SnPb$_{3}$S$_{4}$ in #166, +2.4% biaxial strain parallel to (0001) by r²SCAN → strain normal to the (0001) plane -2.482 %
TiAs2S6 in R3, -1.5% biaxial strain in the (0001) plane by HSE06+D3 → strain normal to the (0001) plane 0.187 %
HfCrAs$_{2}$ in #164, -1% biaxial strain parallel to (0001) by r²SCAN → strain normal to the (0001) plane 0.792 %
hexagonal BN, -1.5% biaxial strain parallel to (0001) by r2SCAN+rVV10 → strain normal to the (0001) plane -0.322 %